Calculated properties

1. (001)-oriented Hf$_7$RuO$_{16}$ surface (space group #1): r²SCAN (remark: may be polar) specific surface energy 1.60 J m⁻²
2. (100)-oriented Ba$_5$Bi$_2$O$_2$ surface (space group #62): r²SCAN+rVV10 specific surface energy 0.57 J m⁻²
3. (10$\bar{1}$)-oriented Y$_3$In$_5$S$_{12}$ surface (space group #11), a half layer of Y termination above InS: r²SCAN specific surface energy 0.48 J m⁻²
4. (100)-oriented Sr$_8$Pd$_{23}$MoO$_{32}$ surface (space group #119): r²SCAN specific surface energy 1.57 J m⁻²
5. (102)-oriented HoTa$_3$O$_9$ surface (space group #11): r²SCAN specific surface energy 1.08 J m⁻²
6. (041)-oriented YTe$_5$ surface (space group #63): r²SCAN+D4 specific surface energy 0.17 J m⁻²
7. (10$\bar{1}$0)-oriented PtPd$_3$Te$_8$ surface (space group #164), 10.5 Å film: GGA-PBEsol specific surface energy 0.56 J m⁻²
8. (010)-oriented TaV$_2$N surface (space group #12), 4.4 Å film: r²SCAN specific surface energy 2.43 J m⁻²
9. (011)-oriented GaAl$_2$As$_3$ surface (space group #44): r²SCAN (remark: may be polar) specific surface energy 1.00 J m⁻²
10. (001)-oriented SrCa$_2$PbSe$_4$ surface (space group #123): r²SCAN specific surface energy 0.36 J m⁻²
11. (105)-oriented Mg$_2$Ag surface (space group #139): r²SCAN specific surface energy 0.87 J m⁻²
12. (100)-oriented In$_3$Ga$_2$As$_3$Sb$_2$ surface (space group #44), 6.5 Å film: PET-MAD-S 1.6 (machine-learned potential) specific surface energy 0.56 J m⁻²
13. (001)-oriented Mg$_5$RhPd$_5$Pb surface (space group #129): r²SCAN specific surface energy 0.63 J m⁻²
14. ZrRuSb (space group F-43m), (110) surface, 15.5 Å film: r²SCAN+SOC (remark: doubtful: it includes the strain energy of another functional's geometry) specific surface energy 1.45 J m⁻²
15. (011)-oriented Bi$_{12}$RhTa$_2$ReO$_{28}$ surface (space group #1): r²SCAN specific surface energy 0.49 J m⁻²
16. (10$\bar{1}$0)-oriented Bi$_3$ScS$_6$ surface (space group #148): r²SCAN+rVV10 specific surface energy 0.48 J m⁻²